* amorphous B74Si17O9 at 2.063 g/cm³: r²SCAN+rVV10 (remark: a learned potential made the glass) harmonic heat capacity at 100 K 0.265 J/g·K, harmonic heat capacity at 150 K 0.488 J/g·K, harmonic heat capacity at 200 K 0.698 J/g·K, harmonic heat capacity at 250 K 0.879 J/g·K, harmonic heat capacity at 300 K 1.03 J/g·K, harmonic heat capacity at 400 K 1.25 J/g·K